{"compound": "Mo2Nb2O11", "space_group": "C2/m, no. 12", "method": "HSE", "calculated minimum vertical gap between the valence and conduction bands [eV]": 3.88}
{"compound": "Pt2Pd2Co", "space_group": "I4/mmm, no. 139", "method": "r²SCAN", "mass density [g/cm^3]": 15.30, "energy above the convex hull of competing phases [meV atom⁻¹]": -2, "E_coh [eV per atom]": 4.97, "N(E_F) [per eV per atom]": 0.89}
{"compound": "NaLa2H2S2", "space_group": "R-3m", "system": "(0001) surface", "method": "r²SCAN", "E_vac − E_F [eV]": 1.7}
{"compound": "MoO3-II", "space_group": "P21/m, no. 11", "method": "r2SCAN+rVV10", "net magnetic moment μ [μB/atom]": 0.0}